BeNaN in Pnma was studied in r2SCAN meta-GGA, where its unit cell volume equals 137.3 Å³ and its number of atoms in the cell equals 12.